## monoclinic NaSbS2 (C2/c), Te on Sb's site, in the growth that favours it most
r2SCAN with HSE06 band edges results
ΔH_f (E_F = E_VBM + E_g/2): 0.20 eV

## Ag2In2S3Se (C2), strontium at the silver position, at the chemical potential limit most favorable to the defect
r2SCAN+rVV10 with HSE06 band edges results
ΔH_f (E_F = E_VBM + E_g/2): 0.98 eV

## O6Si2Ti (C2/c), antisite silicon on the titanium sublattice, at the chemical potential limit most favorable to the defect
r2SCAN with HSE06 band edges results
ΔH_f (E_F = E_VBM + E_g/2): 1.37 eV

## ordered CdSe0.5S0.5 (P3m1), neodymium at the cadmium position, lattice site 1a (0 0 0), growth environment most favourable for its incorporation
r2SCAN+rVV10 with HSE06 band edges results
ΔH_f (E_F = E_VBM + E_g/2): 0.43 eV

## As3GeSi2 (C2/m), tellurium at the arsenic position, 4i site at (0.04, 0, 0.33), under the growth conditions most favorable for the defect
r2SCAN+rVV10 with HSE06 band edges results
remark: further charges may be stable
ΔH_f (E_F = E_VBM + E_g/2): 0.64 eV

## γ-tricalcium phosphate, lithium at the calcium position, Wyckoff 6c, x = 0, y = 0, z = 0.2, in the chemical potential limit that most favors the defect
r2SCAN with HSE06 band edges results
remark: further charges may be stable
ΔH_f (E_F = E_VBM + E_g/2): -0.80 eV

## calcium carbide (I4/mmm), silicon at the carbon position, at the chemical potential limit most favorable to the defect
r2SCAN with HSE06 band edges results
remark: further charges may be stable
ΔH_f (E_F = E_VBM + E_g/2): -0.47 eV

## lithium orthoantimonate (P2/c), lithium self-interstitial, at the chemical potential limit most favorable to the defect
r2SCAN with HSE06 band edges results
ΔH_f (E_F = E_VBM + E_g/2): 0.06 eV

## Ba2LaO6Ta (C2/m), nitrogen at the oxygen position, 8j position, fractional coordinates 0.04, 0.27, 0.31, at the defect's most favourable allowed chemical potentials
r2SCAN with HSE06 band edges results
remark: further charges may be stable
ΔH_f (E_F = E_VBM + E_g/2): 1.64 eV

## Li14O14Pb3Rb2 (Immm), aluminum at the lead position, Wyckoff 2c, x = 0.5, y = 0.5, z = 0, in the chemical potential limit that most favors the defect
r2SCAN with HSE06 band edges results
ΔH_f (E_F = E_VBM + E_g/2): 1.55 eV

## zinc-blende AlAs (F-43m), Si on Al's site, in the growth that favours it most
r2SCAN with HSE06 band edges results
remark: further charges may be stable
ΔH_f (E_F = E_VBM + E_g/2): 0.33 eV

## NaBr·2H2O (P21/c), fluorine at the oxygen position, site 4e, (x, y, z) = (0.22, 0.01, 0.72), μ limit with the lowest defect E_form
r2SCAN+rVV10 with HSE06 band edges results
ΔH_f (E_F = E_VBM + E_g/2): 2.70 eV

## orthorhombic AgCl2Cs, cesium-site vacancy, at the chemical potential limit most favorable to the defect
r2SCAN+rVV10 with HSE06 band edges results
remark: further charges may be stable
ΔH_f (E_F = E_VBM + E_g/2): -0.07 eV

## hexagonal perovskite barium nickelate, barium-site vacancy, at the chemical potential limit most favorable to the defect
r2SCAN with HSE06 band edges results
ΔH_f (E_F = E_VBM + E_g/2): 3.52 eV

## BeGeN2 (Pna21), antisite nitrogen on the germanium sublattice, in equilibrium with the host's decomposition products
r2SCAN with HSE06 band edges results
ΔH_f (E_F = E_VBM + E_g/2): 7.51 eV

## CdCsSe3Y (Cmcm), cesium-site vacancy, at the chemical potential limit most favorable to the defect
r2SCAN+rVV10 with HSE06 band edges results
remark: further charges may be stable
ΔH_f (E_F = E_VBM + E_g/2): 0.32 eV

## YBiO4 (P2/c), O vacancy, site 4g at 0.25 0.45 0.98, in equilibrium with the phases into which the crystal would decompose
r2SCAN with HSE06 band edges results
ΔH_f (E_F = E_VBM + E_g/2): -0.02 eV

## HgMg2Se3 (Cc), lithium at the mercury position, at the chemical potential limit most favorable to the defect
r2SCAN+rVV10 with HSE06 band edges results
remark: further charges may be stable
ΔH_f (E_F = E_VBM + E_g/2): 0.36 eV

## monosodium phosphoramidate (P63), chlorine at the oxygen position, in equilibrium with the host's decomposition products
r2SCAN with HSE06 band edges results
ΔH_f (E_F = E_VBM + E_g/2): 2.33 eV

## BeCdTe2 (I-42d), nitrogen at the tellurium position, at the chemical potential limit most favorable to the defect
r2SCAN+rVV10 with HSE06 band edges results
ΔH_f (E_F = E_VBM + E_g/2): 2.49 eV

## wurtzite-derived N4WZn3, lithium at the zinc position, lattice site 2a (0 0.17 0), host decomposition products as atomic reservoirs
r2SCAN with HSE06 band edges results
ΔH_f (E_F = E_VBM + E_g/2): 1.18 eV

## MgBeS2 (I-42d), Fe on Mg's site, in the growth that favours it most
r2SCAN with HSE06 band edges results
remark: further charges may be stable
ΔH_f (E_F = E_VBM + E_g/2): 0.14 eV

## GeO6SbSc (P42nm), chromium at the scandium position, at the chemical potential limit most favorable to the defect
r2SCAN with HSE06 band edges results
remark: further charges may be stable; Its formation energy is below zero at every Fermi level, so either the crystal takes up this defect in bulk, or a competing phase that would limit it isn't listed
ΔH_f (E_F = E_VBM + E_g/2): -0.31 eV

## strontium gallium tantalate (I4/m), gallium-site vacancy, at the chemical potential limit most favorable to the defect
r2SCAN with HSE06 band edges results
ΔH_f (E_F = E_VBM + E_g/2): 0.61 eV